Calculated properties

C24H32N6NiO12 [P-1, No. 2] was studied in r2SCAN+rVV10, where its mean Bader basin volume V_Bader of N equals 12.8 Å^3, its mean Bader basin volume V_Bader of H equals 5.0 Å^3, its mean Bader basin volume V_Bader of Ni equals 8.9 Å^3, its mean Bader basin volume V_Bader of C equals 7.9 Å^3 and its mean Bader basin volume V_Bader of O equals 16.6 Å^3.
Within DFT (r2SCAN), Lu2Ta2O7 [Fd-3m, No. 227] is found to have an absorptance averaged over the solar spectrum in the opaque limit of 74 %, a visible light transmittance of a 10 nm film of 86 % and an average interband ε₂ between 800 and 2500 nm of 10.
BaTi2(P2O7)2 [C2/c] was studied in r2SCAN+U, where its rate of change of the band gap with pressure equals 8.6 meV/GPa, its calculated band-gap deformation potential dE_g/d ln V equals -0.49 eV, its calculated volume deformation potential of the minimum direct band gap equals -0.32 eV, its volume scaling exponent of the magnetic moment equals 0.03 and its inverse volume compressibility equals 57.4 GPa.
Within DFT (r2SCAN), YRuGeH [P4/nmm] is found to have a current spin polarization P (majority minus minority) of 0.00 %, an ωp,min over all directions of 1.68 eV, a largest principal plasma frequency of 3.23 eV, a ρ0λ of 23.4 10⁻¹⁶ Ω m², a resistivity × electron MFP, best axis of 17.8 10⁻¹⁶ Ω m² and a resistivity scaling figure of merit ρ0 × λ (worst axis) of 63.9 10⁻¹⁶ Ω m².
Lithium at the beryllium position (LiBe) in ZnBe3Te4 [P-43m, No. 215] was studied in r2SCAN with HSE06 band edges, where its transition level ε(1−/0) measured from the VBM equals 0.12 eV and its transition level ε(1−/0) measured down from the CBM equals 2.59 eV.
beta-tridymite SiO2 [P63/mmc] (+0.75% shear strain between [11-20] and [0001]) was studied in DFT-PBEsol, where its calculated VBM–CBM gap equals 5.43 eV. Experimentally, unstrained SiO2 (amorphous, fused silica) has a band gap of 9.0 eV (298 K).
Mg2YSiGe [Cmmm, No. 65] (1/1 superlattice) was studied in HLE17, where its density of states within about 0.4 eV of the Fermi energy equals 0.437 states/eV per atom.
YV6Ge6 [Immm, No. 71] was studied in DFT (r2SCAN), where its Y 4d partial density of states at the Fermi level per eV per Y atom equals 0.10, its V 3d partial density of states at the Fermi level per eV per V atom equals 0.58, its Ge 4s partial density of states at the Fermi level per eV per Ge atom equals 0.007 and its Ge 4p partial density of states at the Fermi level per eV per Ge atom equals 0.073.
Within DFT (LDA), Au2N2C2SO [Pm, No. 6] is found to have a CBM effective mass of 0.81 m_0.
FePt3Al [C2/c, No. 15] was studied in DFT (r2SCAN), where its C46 equals -18.4 GPa.
Within r2SCAN+rVV10, ordered MgTe0.75Se0.25 [P-4m2, No. 115] is found to have a shear modulus G of 14 GPa and an elastic modulus (E) of 37 GPa.
Within DFT (r2SCAN), HfCrSi [Pnma, No. 62] is found to have a plasma frequency of 2.83 eV, a r.m.s. Fermi speed of 2.98 ×10⁵ m/s, a resistivity–mean free path product (ρλ) of 20.5 ×10⁻¹⁶ Ω m², a lowest free-carrier plasma energy of 1.25 eV, a maximum plasma frequency of 4.45 eV and a resistivity–mean free path product along the best axis of 9.12 ×10⁻¹⁶ Ω m².